First-principles data

Zr10Al3Sb3 (space group P-62m) by r2SCAN meta-GGA -> mean interband ε2 from 800 to 2500 nm 32